r²SCAN predicts that CuFe2NaS4 (No. 2) has a maximum magnetic moment on an individual atom of 3.35 μB, a magnetization of 0.00 T and a lowest energy among non-FM spin configurations, referenced to FM of -403 meV per magnetic atom.